Simulation summary

compound & space group & system & method & 50% quantile of the κ$_L$-weighted phonon frequency distribution for a 100 nm grain size [cm^-1] & 90% quantile of the κ$_L$-weighted phonon frequency distribution for a 100 nm grain size [cm^-1] \\
\hline
rubidium calcium antimonide RbCaSb & P4/nmm & at T = 300 K & r2SCAN+rVV10 & 53 & 182 \\
chromium oxide trifluoride & P4$_1$ & at T = 300 K & r2SCAN+U & 60 & 334 \\
intermetallic Zr$_2$FePdBi$_2$ & I$\bar{4}$2d & at T = 600 K & r2SCAN meta-GGA & 56 & 106 \\
intermetallic Zr$_2$Ni$_2$InBi & I$\bar{4}$2d & at T = 300 K & r2SCAN meta-GGA & 73 & 160 \\